## ordered Mg0.5Zn0.5PbSe2 in P-42m, tetragonal
EV93 results
electron effective mass: 0.32 m_e

## cuprous aluminum tetrachloride in Pna2_1, orthorhombic
r2SCAN+rVV10 and r2SCAN results
elastic constant (C11): 31.5 GPa
elastic constant (C12): 12.6 GPa
elastic constant (C13): 7.5 GPa
elastic constant (C22): 21.5 GPa
elastic constant (C23): 7.9 GPa
elastic constant (C33): 39.1 GPa